chalcopyrite CuGaS2 | HSE06+D3 (remark: the highest of several in any direction) | LO phonon at Γ 415 cm⁻¹
bromellite (BeO) | PBE (remark: the highest of several in any direction) | LO phonon at Γ 1066 cm⁻¹; vs observed: zone-centre LO phonon = 1095 cm⁻¹ (wurtzite (bromellite), A1)
kyawthuite (BiSbO4) (C2/c) | PBE+D3 (remark: the highest of several in any direction) | LO phonon at Γ 709 cm⁻¹